Simulation summary

ScZn₂Ga₃ [Cmmm, No. 65] | r2SCAN | volume of the conventional unit cell (Z = 2): 195.1 Å³ | volume per atom: 16.26 Å³
YScGe [I4/mmm, No. 139] | r2SCAN | unit-cell volume (12 atoms): 279.1 Å³ | volume per atom: 23.26 Å³
CuNbN2 [R-3m] | LDA | unit cell volume (hexagonal axes): 143.2 Å³ | number of formula units Z: 3
YAgSi [P-62m, No. 189] | PBEsol | conventional cell volume (9 atoms): 173.6 Å³ | volume per atom: 19.29 Å³
NaSnAs [P3m1, No. 156] | WC | unit cell volume (3 atoms): 81.58 Å³ | volume per atom: 27.19 Å³
Rb₂P₂SO₅ [Imm2, No. 44] | PBEsol | unit cell volume (20 atoms): 414.9 Å³ | volume per atom: 20.74 Å³
CsCl₃ [R-3m, No. 166] | r2SCAN | conventional cell volume (hexagonal axes, 12 atoms): 388.1 Å³ | volume per atom: 32.34 Å³
Sc₂CdN [Cmcm, No. 63] | r2SCAN | unit cell volume: 264.2 Å³ | number of formula units Z: 4 | volume per atom: 16.51 Å³